Within EAM (force field), Zr [Fm-3m] is found to have a volume of the conventional unit cell of 93.44 Å³ and a number of atoms in the cell of 4.